Computed values

r2SCAN+rVV10 with HSE06 band edges run on cubic PrMg(110) on top of cubic SrTiO3(110), lattice match 2 (remark: this method failed a lab check: a barrier's change between two metals on one substrate; 4f levels left out) finished: electron barrier height = 0.0747 eV, hole barrier height = 3.26 eV
r2SCAN+rVV10 with HSE06 band edges run on tetragonal WSi2(101) on top of orthorhombic Pb2OClF(001), lattice match 4 (remark: this method failed a lab check: a barrier's change between two metals on one substrate) finished: electron barrier height = 0.713 eV, hole barrier height = 2.62 eV
r2SCAN+rVV10 with HSE06 band edges run on cubic Ag(111) on top of orthorhombic CdP2(110) (remark: this method failed a lab check: a barrier's change between two metals on one substrate) finished: electron barrier height = 1.08 eV, hole barrier height = 1.04 eV; vs experimental value: Ag on CdP2: Schottky barrier for electrons 1.03 eV (single crystal, 2e+16 carriers per cm³, n-type, metal deposited in vacuum, cleaved surface)
r2SCAN with hybrid band edges run on B0.6Hf0.4O1.7 on GaN (remark: a learned potential made the glass; this method failed a lab check: barrier for electrons) finished: CBO (B0.6Hf0.4O1.7 − GaN) = 3.027 eV
r2SCAN with HSE06 band edges run on Mg2Cu on In2AsP(001) (remark: this method failed its lab check) finished: electron barrier height = -0.34 eV, hole barrier height = 1.09 eV
r2SCAN+rVV10 with HSE06 band edges run on hexagonal Ti(10-10) on top of monoclinic GdTaO4(010) (remark: this method failed a lab check: a barrier's change between two metals on one substrate; 4f levels left out) finished: electron barrier height = 1.33 eV, hole barrier height = 4.27 eV
r2SCAN+rVV10 with HSE06 band edges run on cubic YNi2(111) on top of orthorhombic SiSe2(010) (remark: this method failed a lab check: a barrier's change between two metals on one substrate) finished: electron barrier height = 0.57 eV, hole barrier height = 2.09 eV
r2SCAN+rVV10 with HSE06 band edges run on monolayer SnS2/PdBi2 interface (remark: this method failed a lab check: a barrier's change between two contacts, against spectra) finished: electron barrier height = 0.191 eV, hole barrier height = 2.27 eV
r2SCAN+rVV10 with HSE06 band edges run on tetragonal YSi2(101) on top of cubic ZrO2(111) (remark: this method failed a lab check: a barrier's change between two metals on one substrate) finished: electron barrier height = 0.68 eV, hole barrier height = 4.31 eV
r2SCAN+rVV10 with HSE06 band edges run on cubic LaH2(110) on top of hexagonal ZnO(11-20) (remark: this method failed a lab check: a barrier's change between two metals on one substrate) finished: electron barrier height = -0.50 eV, hole barrier height = 3.02 eV
r2SCAN with hybrid band edges run on Be0.6Nb0.4O1.6 on GaN (remark: a learned potential made the glass; this method failed a lab check: barrier for electrons) finished: CBO (Be0.6Nb0.4O1.6 − GaN) = 1.313 eV
r2SCAN with HSE06 band edges run on YTe/β-Ga2O3(001) stack (remark: this method failed its lab check) finished: electron barrier height = 0.01 eV, hole barrier height = 4.18 eV
r2SCAN with HSE06 band edges run on Y3Si5/Si(001) stack, with Mg segregated at the interface (remark: this method failed its lab check) finished: electron barrier height = 0.23 eV, hole barrier height = 0.89 eV
r2SCAN with HSE06 band edges run on ErAs on CdS(10-10) (remark: this method failed a lab check: a barrier's change between two contacts on one III–V crystal; this method failed a lab check: a barrier's change between two nitrides or other such compounds on Si or Ge; 4f levels left out) finished: electron barrier height = 0.868 eV, hole barrier height = 1.30 eV
r2SCAN+rVV10 with HSE06 band edges run on cubic Cu15Si4(110) on top of monoclinic CaAl4O7(11-1) (remark: this method failed a lab check: a barrier's change between two metals on one substrate) finished: electron barrier height = 2.87 eV, hole barrier height = 3.01 eV
r2SCAN+rVV10 with HSE06 band edges run on orthorhombic SrNbO3(100) on top of rhombohedral CdCN2(11-20) (remark: this method failed a lab check: a barrier's change between two metals on one substrate) finished: electron barrier height = 1.62 eV, hole barrier height = 1.97 eV
r2SCAN with HSE06 band edges run on PtSi/Si(001) stack, with Al segregated at the interface (remark: this method failed a lab check: a barrier's change on adding atoms) finished: electron barrier height = 0.807 eV, hole barrier height = 0.312 eV
r2SCAN with HSE06 band edges run on Na/GaAs(110) stack (remark: this method failed a lab check: a barrier's change between two contacts on one III–V crystal; this method failed a lab check: a barrier's change between two nitrides or other such compounds on Si or Ge) finished: electron barrier height = 0.592 eV, hole barrier height = 0.633 eV
r2SCAN with HSE06 band edges run on TiRe/β-Ga2O3(010) stack (remark: this method failed its lab check) finished: electron barrier height = 0.16 eV, hole barrier height = 4.03 eV
r2SCAN+rVV10 with HSE06 band edges run on monolayer SnSe/Au(111) interface (remark: this method failed a lab check: a barrier's change between two contacts, against spectra) finished: electron barrier height = 1.06 eV, hole barrier height = 0.482 eV
r2SCAN+rVV10 with HSE06 band edges run on cubic Ir2P(100) on top of cubic RbCaF3(100) (remark: this method failed a lab check: a barrier's change between two metals on one substrate) finished: electron barrier height = 2.68 eV, hole barrier height = 6.03 eV
r2SCAN with HSE06 band edges run on Zn on In2AsP(001) (remark: this method failed a lab check: a barrier's change between two contacts on one III–V crystal; this method failed a lab check: a barrier's change between two nitrides or other such compounds on Si or Ge) finished: electron barrier height = -0.0457 eV, hole barrier height = 0.796 eV
r2SCAN+rVV10 with HSE06 band edges run on monolayer phosphorene/ZrC(100) interface (remark: this method failed a lab check: a barrier's change between two contacts, against spectra) finished: electron barrier height = 0.461 eV, hole barrier height = 1.056 eV
r2SCAN with HSE06 band edges run on Mo/4H-SiC(0001) stack (remark: this method failed its lab check) finished: electron barrier height = 0.99 eV, hole barrier height = 2.14 eV; vs experimental value: Mo on SiC (4H): Schottky barrier for electrons 1.04 eV ((0001) face, as deposited, I-V); Mo on SiC (6H): Schottky barrier for holes 1.6 eV (300 K, p-type, I-V)
r2SCAN with hybrid band edges run on Ba0.6In0.4O1.2 on 4H-SiC (remark: a learned potential made the glass; this method failed a lab check: barrier for electrons) finished: CBO (Ba0.6In0.4O1.2 − 4H-SiC) = -1.255 eV
r2SCAN with HSE06 band edges run on ScCu2Ga/β-Ga2O3(100) stack (remark: this method failed its lab check) finished: electron barrier height = -0.06 eV, hole barrier height = 4.25 eV
r2SCAN+rVV10 with HSE06 band edges run on Rh(001) on HfSiO4(100) (zircon structure) finished: electron barrier height = 3.01 eV
r2SCAN with HSE06 band edges run on Yb3Si5 on H-terminated diamond(111) (remark: this method failed its lab check) finished: electron barrier height = 3.98 eV, hole barrier height = 1.32 eV
r2SCAN+rVV10 with HSE06 band edges run on W(100) (Pm-3n) on top of tetragonal Ca2ZnN2(001) (remark: this method failed a lab check: a barrier's change between two metals on one substrate) finished: electron barrier height = 0.500 eV, hole barrier height = 1.10 eV
r2SCAN with HSE06 band edges run on TaSi2/Si(111) stack, with Ge segregated at the interface (remark: this method failed its lab check) finished: electron barrier height = 0.48 eV, hole barrier height = 0.63 eV
r2SCAN with HSE06 band edges run on Yb/Ga2AsSb(001) stack (remark: this method failed a lab check: a barrier's change between two contacts on one III–V crystal; this method failed a lab check: a barrier's change between two nitrides or other such compounds on Si or Ge) finished: electron barrier height = -0.14 eV, hole barrier height = 0.55 eV
r2SCAN+rVV10 with HSE06 band edges run on hexagonal AuSn(10-11) on top of tetragonal SnO2(110) (remark: this method failed a lab check: a barrier's change between two metals on one substrate) finished: electron barrier height = -0.263 eV, hole barrier height = 3.12 eV